DFT results

compound, space group, method, result
HfNb2TiO8, Imm2, r2SCAN, conventional cell volume (24 atoms) 280.6 Å³
ordered Rb0.5K0.5CdCl2Br, I4/mmm, PBEsol, volume of the unit cell (20 atoms) 580.8 Å³
ZnTe, R3m, MS2, "volume of the conventional unit cell (hexagonal axes, 18 atoms) 503.3 Å³; volume per atom 27.96 Å³"
WTaLiO6, Cmm2, r2SCAN, volume of the conventional unit cell 415.1 Å³; number of atoms in the cell 36
La2AgAu, R3m, PET-MAD-S 1.6 (machine-learned potential), "conventional cell volume (hexagonal axes, Z = 3) 363.5 Å³; volume per atom 30.30 Å³"
C18H12As4, P-1, rVV10, conventional cell volume 445.8 Å³; number of formula units Z 1
Sc2SeS2, R-3m, HSE06+D3, "volume of the conventional unit cell (hexagonal axes, 15 atoms) 319.1 Å³"
GaAlAsSb, P3m1, PBE, cell volume V 214.0 Å³; number of formula units Z 2; volume per atom 26.75 Å³
Pb2Ge2SSe3, Cmmm, r2SCAN, conventional cell volume 408.0 Å³; number of formula units Z 2
RbCsI2, P-3m1, r2SCAN, volume of the unit cell 219.1 Å³; number of formula units Z 1; volume per atom 54.77 Å³
SnZnNa, P4/nmm, PBE, volume of the unit cell 146.9 Å³; number of atoms in the cell 6
Pt5La, P6/mmm, MACE-MPA-0 (machine-learned potential), unit-cell volume 114.5 Å³; number of formula units Z 1